With LDA+SOC, we obtain for a sheet of CdBr2 (two layers, turned 180°, Br over Br) a calculated smallest direct gap of 2.681 eV.